Simulation summary

r2SCAN with spin–orbit coupling gives MnPt5Bi (space group P4/mmm) a spin magnetisation of 0.45 T.